Simulation summary

1. BaSn2 in P63/mmc, #194: r2SCAN solar energy absorption of an opaque layer 52 %, visible light transmittance of a 10 nm film 21 %, spectral extent of optical hyperbolicity 0.00 eV, average imaginary part of the interband relative permittivity (800–2500 nm) 14
2. Be2V2O7 in C2/c: r2SCAN effective mass of electrons 9.20 m0
3. AgF7Na3 in Cm, #8: r2SCAN m*_h,b 37 m0
4. Ge2LaLiMg2 in P-3m1, #164: r2SCAN density of states at the Fermi level 0.067 per eV per atom
5. HI2Pr in R3m, #160: HSE06 (remark: 4f levels left out) calculated bandgap energy 3.6 eV
6. CaIn9Sc2 in P4/mmm, #123: r2SCAN density of states at the Fermi level 0.49 per eV per atom
7. C4Sc5Ta in C2/m, #12: r2SCAN B_0 132 GPa
8. Ca2O8Se3 in P-1, #2, hydrogen interstitial (H_i), growth conditions most conducive to defect formation: r²SCAN with HSE06 band edges formation energy with the Fermi level at midgap 0.64 eV